We ran r2SCAN meta-GGA on L12 FePd3 (Pm-3m) and found that its scattering efficiency of the strongest Raman line is 0 ×10⁻⁹ per cm per sr and its total Raman scattering efficiency is 0 ×10⁻⁹ per cm per sr.
We ran r2SCAN meta-GGA on L12 MgAg3 and found that its scattering efficiency of the strongest Raman line is 0 ×10⁻⁹ per cm per sr and its total Raman scattering efficiency is 0 ×10⁻⁹ per cm per sr.
When Gd3AlO (Pm-3m) is calculated with r2SCAN meta-GGA, the scattering efficiency of the strongest Raman line is 0 ×10⁻⁹ per cm per sr and the total Raman scattering efficiency is 0 ×10⁻⁹ per cm per sr.